Crystal & Space group & Method & Result \\
\hline
As$_2$Te$_3$ & C2/m & DFT-LDA & volume of the unit cell 266.9 Å³; number of formula units Z 2 \\
HInO2 & Pmn21 & DFT (PBEsol) & volume of the unit cell 78.82 Å³; number of atoms in the cell 8 \\
L12 AuAg$_3$ & - & AM05 & volume of the unit cell (Z = 1) 66.67 Å³ \\
SnPb3Ge4 & P3m1 & DFT-LDA & volume of the unit cell 236.0 Å³; number of formula units Z 1 \\
VNi$_2$Si$_3$ & P-4m2 & DFT (PBEsol) & volume of the unit cell 79.30 Å³; number of formula units Z 1; volume per atom 13.22 Å³ \\
Cd3HgS2Se2 & Pmm2 & HSEsol+SOC & volume of the unit cell (8 atoms) 209.9 Å³; volume per atom 26.23 Å³ \\
Cd4SSeTe2 & P-4m2 & SevenNet-l3i5 (machine-learned potential) & volume of the unit cell (8 atoms) 255.8 Å³ \\
In2AlP3 & P3m1 & DFT (r2SCAN) & volume of the unit cell (Z = 1) 143.6 Å³; volume per atom 23.93 Å³ \\
HgMn(SeCN)$_4$ & I-4 & DFT (r2SCAN) & volume of the unit cell 633.6 Å³; number of atoms in the cell 28; volume per atom 22.63 Å³ \\
TiV$_2$Ga & P4$_2$/mmc & DFT (r2SCAN) & volume of the unit cell (8 atoms) 118.3 Å³ \\
MgPb$_3$SnS$_5$ & R3m & hybrid DFT (HSE06) & volume of the unit cell (hexagonal axes) 730.3 Å³; number of formula units Z 3 \\
MgNiSnO4 & P4122 & DFT (r2SCAN) & volume of the unit cell 319.8 Å³; number of formula units Z 4 \\
In2SeS2 & I41md & r²SCAN+rVV10 & volume of the unit cell 603.2 Å³; number of atoms in the cell 20 \\
Ba$_2$Cu$_3$O$_4$Cl$_2$ & I4/mmm & r²SCAN+U & volume of the unit cell 426.1 Å³; number of formula units Z 2; volume per atom 19.37 Å³ \\
wurtzite-kesterite ZnCu$_2$GeS$_4$ & - & DFT (r2SCAN) & volume of the unit cell 296.8 Å³; number of atoms in the cell 16; volume per atom 18.55 Å³ \\
RhNi$_3$Ag$_4$ & R3m & DFT (PBEsol) & volume of the unit cell (hexagonal axes) 335.2 Å³; number of atoms in the cell 24 \\
Nb$_5$Si$_3$ & I4/mcm & PBE+D3 & volume of the unit cell 502.4 Å³; number of atoms in the cell 32; volume per atom 15.70 Å³ \\
RhPtNi$_2$Ge$_2$ & P4mm & DFT (PBEsol) & volume of the unit cell (6 atoms) 78.50 Å³; volume per atom 13.08 Å³ \\
MgAu & I41/amd & DFT (r2SCAN) & volume of the unit cell 138.9 Å³; number of atoms in the cell 8 \\
HfRuN & P4/nmm & hybrid DFT (HSE06) & volume of the unit cell 74.78 Å³; number of formula units Z 2 \\
Mg2Zn11 & Pm-3 & DFT (r2SCAN) & volume of the unit cell 592.4 Å³; number of formula units Z 3 \\
Hf$_2$VMo$_2$ & R-3m & DFT (PBEsol) & volume of the unit cell (hexagonal axes, Z = 3) 252.7 Å³ \\
Er2CuGa3 & P3m1 & DFT (r2SCAN) & volume of the unit cell (6 atoms) 114.5 Å³ \\
InB$_2$N$_2$Sb & P3m1 & r²SCAN+D3(BJ) & volume of the unit cell (6 atoms) 72.29 Å³ \\
KPtSb & P6$_3$/mmc & DFT (PBE) & volume of the unit cell 188.2 Å³; number of atoms in the cell 6 \\
Al5N2P2As & I-4m2 & PET-OMat-S (machine-learned potential) & volume of the unit cell 329.4 Å³; number of formula units Z 2 \\
Ag$_2$TeI$_6$ & R-3 & r²SCAN+D3(BJ) & volume of the unit cell (hexagonal axes) 964.1 Å³; number of atoms in the cell 27; volume per atom 35.71 Å³ \\
GeWO$_5$ & Pmm2 & DFT (PBEsol) & volume of the unit cell (14 atoms) 170.1 Å³; volume per atom 12.15 Å³ \\
SnZnO$_2$ & C2/m & rev-vdW-DF2 & volume of the unit cell (16 atoms) 247.1 Å³ \\
Sc$_4$AlN$_5$ & I4/m & r²SCAN+rVV10 & volume of the unit cell 215.3 Å³; number of formula units Z 2 \\
Nb$_4$Ta$_2$C$_3$ & C2/m & PET-OMat-S (machine-learned potential) & volume of the unit cell 255.5 Å³; number of formula units Z 2 \\
PbAl$_3$Te$_4$ & P-3m1 & r²SCAN+rVV10 & volume of the unit cell (Z = 2) 529.1 Å³ \\